Mg4B6O12Te in I-43m | r²SCAN | ΔHf: -2.60 eV atom⁻¹
Zr3NiPt2ZnIn2 in Amm2, orthorhombic | r²SCAN | spectral reflectance R(λ) at 450 nm: 51 % | spectral reflectance R(λ) at 550 nm: 55 % | spectral reflectance R(λ) at 633 nm: 56 % | spectral reflectance R(λ) at 650 nm: 56 %
Tl2Cd3F8 in C2/m | r²SCAN | effective hole mass 24° away from the [10−1] direction: 2.9 m0 | effective hole mass 18° away from the [101] direction: 3.2 m0 | hole mass along the b-axis: 6.6 m0
tetragonal WSi2(001) grown on tetragonal Zr5Te4(110) | r²SCAN+rVV10 | interface separation energy: 1.79 J/m2 | shortest interfacial contact distance: 2.67 Å | work function difference (film minus the substrate): 1.06 eV
P63mc BeO(10-10) on I4/mmm Sm2O2Te(103) | r²SCAN+rVV10 | interface separation energy: 1.54 J/m2 | shortest interfacial contact distance: 1.66 Å | interface dipole barrier: 0.338 eV
SrScPt2Zn in I-4m2, tetragonal | r²SCAN | D(EF): 0.43 per eV per atom
Ti2Sn3S7Se3 in P3m1, trigonal | r²SCAN+D3(BJ) | lowest q = 0 optical phonon frequency ν_opt (minus sign if imaginary): 15.00 cm^-1
hexagonal Sr(10-11) grown on hexagonal PtSn(10-10) | r²SCAN+rVV10 | interface separation energy: 1.98 J/m2 | shortest interfacial contact distance: 2.96 Å | work function difference (film minus the substrate): -1.94 eV
MgCd2S3 in P3m1, trigonal, -3% (0001) biaxial strain, out-of-plane dimension fixed | GGA-PBEsol (remark: without LO-TO splitting) | highest phonon wavenumber at q = 0 (without LO–TO splitting): 399 cm^-1
Ni8Ir in I4/mmm, tetragonal | r²SCAN | rigidity modulus: 111 GPa | Young's modulus E: 287 GPa | negative ratio of transverse to axial strain: 0.29 | volumetric mass density: 11.1 g/cc | bulk modulus of elasticity: 231 GPa | universal anisotropy factor AU: 0.70
bis(hydrazine)manganese(II) chloride in C2/m, monoclinic | HSE | computed smallest valence-to-conduction band separation at the same k-point: 4.96 eV
CaTiSb2 in R-3m, rhombohedral | HSE | computed Eg (with SOC): 0.00 eV